Simulation summary

Crystal  Symmetry  Case  experimental value  Method  Result
defect chalcopyrite CdGa2Se4  I-4  -  linear thermal expansion coefficient 14 10⁻⁶/K (along a, 300 to 873 K)  PBEsol  minimum optical phonon frequency ω_min at the Γ point (imaginary modes negative) 63.60 cm^-1; mean linear thermal expansivity at 300 K 8.836 10⁻⁶/K; macroscopic Grüneisen parameter at 300 K 0.624; Cp at 300 K 166.67 J/(mol K); standard entropy at 298.15 K 266.70 J/(mol K)
tetragonal HfNbC2  P4/mmm  -  -  PBEsol  minimum optical phonon frequency ω_min at the Γ point (imaginary modes negative) 192.6 cm^-1; mean linear thermal expansivity at 300 K 5.598 10⁻⁶/K; basal-plane linear expansion coefficient α⊥ at 300 K 5.717 10⁻⁶/K; linear expansion coefficient α∥c at 300 K 5.360 10⁻⁶/K; macroscopic Grüneisen parameter at 300 K 1.801; Cp at 300 K 75.44 J/(mol K)
Na2LiPr3Cl12  P3  temperature: 300  -  self-consistent phonons (a learned potential corrected by r2SCAN+rVV10, on DFT's structure as the potential relaxed it when warm)  vibrational entropy at 300 K from SCPH with an r2SCAN-corrected machine-learning potential 625 J/(mol K); SCPH anharmonicity σ at T = 300 K excluding zero-point fluctuations (interatomic potential corrected to the r2SCAN level) 0.47
rhombohedral KScO2  R-3m  -  -  PET-OMAD-S (machine-learned potential)  minimum optical phonon frequency ω_min at the Γ point (imaginary modes negative) 122.7 cm^-1; mean linear thermal expansivity at 300 K 13.09 10⁻⁶/K; basal-plane linear expansion coefficient α⊥ at 300 K 12.35 10⁻⁶/K; linear expansion coefficient α∥c at 300 K 14.58 10⁻⁶/K; macroscopic Grüneisen parameter at 300 K 1.553; Cp at 300 K 84.52 J/(mol K)
hexagonal CaAu5  P6/mmm  element: Ca  -  PBEsol, harmonic  top-to-bottom frequency ratio of the lowest-lying gap in the PBEsol phonon spectrum (1 when there is no gap) 1; ZPE (PBEsol) 17.6 meV/atom; vibrational entropy at 298 K (PBEsol) 290.4 J/(mol K); constant-volume heat capacity at 298 K (PBEsol, harmonic approximation) 146.4 J/(mol K); average Ca vibrational frequency (PBEsol) 105 cm^-1; Ca RMS thermal displacement per Cartesian direction at 298 K from PBEsol 0.180 Å
rock-salt LaSb  -  -  -  PBEsol  mean linear thermal expansivity at 300 K 10.53 10⁻⁶/K; macroscopic Grüneisen parameter at 300 K 1.501; Cp at 300 K 49.68 J/(mol K); standard entropy at 298.15 K 86.16 J/(mol K)
tetragonal Ho2RuGa  P4/mmm  -  -  PBEsol, harmonic, at constant volume  constant-volume heat capacity at 298 K (PBEsol, harmonic approximation) 97.2 J/(mol K)
cubic Y3MgRh4  Im-3m  -  -  a learned potential, quasi-harmonic to first order, at constant pressure, on a structure that the potential relaxed and DFT didn't  molar heat capacity Cp at 300 K using a machine-learning force field 192.8 J/(mol K)
defect chalcopyrite ZnAl2Se4  -  -  -  PBEsol  mean linear thermal expansivity at 300 K 7.646 10⁻⁶/K; macroscopic Grüneisen parameter at 300 K 0.610; Cp at 300 K 160.37 J/(mol K); standard entropy at 298.15 K 231.21 J/(mol K)
tetragonal Tl2CdSnTe4  I-42m  element: Tl  -  PET-MAD, harmonic (on a structure that the potential relaxed and DFT didn't)  first phononic band gap edge ratio from a machine-learned interatomic potential (upper/lower, 1 when there is no gap) 1.18; ZPE (MLIP) 14.4 meV/atom; harmonic lattice entropy at 298 K from ML force field phonons 444.8 J/(mol K); MLIP harmonic CV(298 K) 196.0 J/(mol K); MLIP-predicted mean thallium phonon frequency 32 cm^-1; 1D u_rms (Tl, 298 K, ML potential) 0.246 Å
BeCl2  P3121  -  BeCl2 (β): heat capacity 14.92 cal/(mol K) (298 K)  PET-OMAD-S (machine-learned potential)  minimum optical phonon frequency ω_min at the Γ point (imaginary modes negative) 51.02 cm^-1; mean linear thermal expansivity at 300 K 22.97 10⁻⁶/K; basal-plane linear expansion coefficient α⊥ at 300 K 30.57 10⁻⁶/K; linear expansion coefficient α∥c at 300 K 7.779 10⁻⁶/K; macroscopic Grüneisen parameter at 300 K 0.856; Cp at 300 K 62.97 J/(mol K)
zinc-blende AlSb  -  at 6 GPa  AlSb (F-43m) at ambient pressure: Grüneisen parameter 0.6 (high-temperature value, thermal expansion), heat capacity 10.92 cal/(mol K) (273.15 K); AlSb (cubic, F-43m) at ambient pressure: standard entropy 64.9 J/(mol K) (298 K); AlSb (zincblende, F-43m) at ambient pressure: linear thermal expansion coefficient 3.7 10⁻⁶/K (300 K)  PET-OMAD-S (machine-learned potential)  mean linear thermal expansivity at 300 K -1.697 10⁻⁶/K; macroscopic Grüneisen parameter at 300 K -0.280; Cp at 300 K 44.50 J/(mol K); standard entropy at 298.15 K 65.38 J/(mol K)
2H-AgGaO2  P63/mmc  -  -  PET-OMAD-S (machine-learned potential)  minimum optical phonon frequency ω_min at the Γ point (imaginary modes negative) 33.01 cm^-1; mean linear thermal expansivity at 300 K 8.543 10⁻⁶/K; basal-plane linear expansion coefficient α⊥ at 300 K 11.18 10⁻⁶/K; linear expansion coefficient α∥c at 300 K 3.281 10⁻⁶/K; macroscopic Grüneisen parameter at 300 K 1.316; Cp at 300 K 81.08 J/(mol K)
orthorhombic AlRhTa2O8  Imm2  -  -  a learned potential, quasi-harmonic to first order, at constant pressure, on a structure that the potential relaxed and DFT didn't  molar heat capacity Cp at 300 K using a machine-learning force field 215 J/(mol K)
rhombohedral LiAuCl2  R-3m  -  -  r2SCAN+D4, harmonic  band-edge frequency ratio f_upper/f_lower of the first phononic bandgap calculated with r2SCAN (1 if no gap exists) 1.14; DFT-r2SCAN zero point energy 33.5 meV/atom; vibrational entropy S_vib at 298 K (r2SCAN) 148.4 J/(mol K); r2SCAN harmonic phonon heat capacity at 298 K 92.0 J/(mol K)
cubic ScAg2Ga  Fm-3m  -  -  PBEsol  minimum optical phonon frequency ω_min at the Γ point (imaginary modes negative) 102.8 cm^-1; mean linear thermal expansivity at 300 K 18.48 10⁻⁶/K; macroscopic Grüneisen parameter at 300 K 2.486; Cp at 300 K 101.08 J/(mol K); standard entropy at 298.15 K 167.96 J/(mol K)
MgZnSe2  P-4m2  -  -  PBEsol  mean linear thermal expansivity at 300 K 5.719 10⁻⁶/K; macroscopic Grüneisen parameter at 300 K 0.600; Cp at 300 K 93.52 J/(mol K); standard entropy at 298.15 K 139.48 J/(mol K)
WC-type NbN  P-6m2  -  NbN (cubic B1, Fm-3m): linear thermal expansion coefficient 10 10⁻⁶/K (273 to 1273 K); NbN (cubic, Fm-3m): linear thermal expansion coefficient 10.1 10⁻⁶/K (293 to 1273 K); NbN (phase not stated): linear thermal expansion coefficient 10.1 10⁻⁶/K (293 to 543 K), heat capacity 38.99 J/(mol K) (298.15 K)  PBEsol  minimum optical phonon frequency ω_min at the Γ point (imaginary modes negative) 525.9 cm^-1; mean linear thermal expansivity at 300 K 4.180 10⁻⁶/K; basal-plane linear expansion coefficient α⊥ at 300 K 4.394 10⁻⁶/K; linear expansion coefficient α∥c at 300 K 3.752 10⁻⁶/K; macroscopic Grüneisen parameter at 300 K 1.490; Cp at 300 K 36.64 J/(mol K)
orthorhombic CeCr2B6  Immm  -  -  PBEsol, harmonic, at constant volume  constant-volume heat capacity at 298 K (PBEsol, harmonic approximation) 140.4 J/(mol K)
cubic Mn7ThO12  Im-3  -  -  PBEsol, harmonic  top-to-bottom frequency ratio of the lowest-lying gap in the PBEsol phonon spectrum (1 when there is no gap) 1.09; ZPE (PBEsol) 60.3 meV/atom; vibrational entropy at 298 K (PBEsol) 400 J/(mol K)
TlInF4  Cmcm  -  -  r2SCAN, harmonic  band-edge frequency ratio f_upper/f_lower of the first phononic bandgap calculated with r2SCAN (1 if no gap exists) 1.34; DFT-r2SCAN zero point energy 38.0 meV/atom; vibrational entropy S_vib at 298 K (r2SCAN) 208.2 J/(mol K); r2SCAN harmonic phonon heat capacity at 298 K 133.8 J/(mol K)
cubic B4As3N  P-43m  -  -  PET-OMAD-S (machine-learned potential)  mean linear thermal expansivity at 300 K 4.356 10⁻⁶/K; macroscopic Grüneisen parameter at 300 K 0.940; Cp at 300 K 132.56 J/(mol K); standard entropy at 298.15 K 112.56 J/(mol K)
monoclinic ScBSe3  C2/m  element: B  -  a learned potential, harmonic, at constant volume, on a structure that the potential relaxed and DFT didn't  MLIP harmonic CV(298 K) 107.0 J/(mol K)
hexagonal Zr3Ta2Ir3N  P63/mcm  -  -  PBEsol, quasi-harmonic to first order, at constant pressure, with the electrons' part, if any  isobaric heat capacity Cp at 300 K (PBEsol) 214.2 J/(mol K)